Q: What does PBEsol give for tetragonal MnCdSi in P4/nmm, no. 129 (remark: not the ground state)?
A: The net spin moment is 0.55 μ_B/atom.

Q: What does r²SCAN give for tetragonal Co$_{2}$GeS$_{4}$ in I$\bar{4}$2m, no. 121?
A: The cell length a is 5.283 Å, the c-axis lattice parameter is 10.11 Å, the density is 3.750 g/cm³ and the ⟨d$_{NN}$⟩ is 2.246 Å.

Q: What does PET-OMAD-S (machine-learned potential) give for monoclinic VNbSn$_{2}$O$_{8}$F$_{2}$ in Cm, no. 8?
A: The cell volume per atom is 16.0 Å³ per atom.

Q: What does r²SCAN give for D03 GaFe$_{3}$(111) in Fm$\bar{3}$m, no. 225 (outermost layer a half layer of Fe, subsurface Fe and Ga)?
A: The direction-averaged surface stress (tensile positive) is -0.3 N/m.

Q: What does r2SCAN+rVV10 give for F-43m GaP(100) on I-4 ZnAl2Te4(100)?
A: The d$_{min}$ (film–substrate) is 2.28 Å.

Q: What does r²SCAN give for tetragonal Sn$_{3}$GaPt$_{4}$Sr$_{2}$ in P$\bar{4}$m2, no. 115?
A: The average Sr Bader charge is 1.45 e, the average Pt Bader charge is -1.25 e, the average Ga Bader charge is 0.44 e and the average Sn Bader charge is 0.55 e.

Task: estimate the r²SCAN result for TiV2Cu in P4mm.
Answer: plasma energy ħω_p 2.76 eV, rms Fermi velocity ⟨v_F²⟩^(1/2) 2.02 ×10⁵ m/s, electrical resistivity times electron MFP 14.5 ×10⁻¹⁶ Ω m², plasma frequency along the direction where it is lowest 2.37 eV, ω$_{p}$,max 2.94 eV and resistivity–mean free path product along the best axis 12.7 ×10⁻¹⁶ Ω m²

Q: What does r²SCAN give for a vacancy of Hf next to interstitial H in HfZrO4 in Pc (an ordered alloy) (remark: v_Hf–H_i(-5) may not be converged; v_Hf can rearrange into a lower defect)?
A: The association energy (isolated defects minus complex) for (V$_\text{Hf}$–H$_\text{i}$)$^{5-}$ formed from V$_\text{Hf}^{4-}$ + H$_\text{i}^{1-}$ is 0.18 eV.

Task: estimate the r²SCAN result for chalcopyrite SnMgP$_{2}$.
Answer: density 3.40 g/cm³, energy relative to competing phases -10 meV per atom and cohesive energy of the solid 3.35 eV atom⁻¹

Q: What does r²SCAN give for tetragonal GaZn$_{3}$Pd$_{4}$Ba$_{2}$ in P$\bar{4}$m2, no. 115?
A: The real part of the dielectric constant at a wavelength of 633 nm is -8.7 and the imaginary part of the dielectric function at 633 nm is 14.

Q: What does r²SCAN give for Pd3AgBi in P21/m?
A: The N(E$_{F}$) with SOC is 0.44 per eV per atom.

Task: estimate the r2SCAN+rVV10 result for non-crystalline Al$_{0.77}$Ge$_{0.13}$B$_{0.1}$O$_{1.56}$ (remark: a learned potential made the glass; this method failed its lab check; its conductivities tend to be low).
Answer: κ$_{AF}$(600 K) 1.58 W/(m K)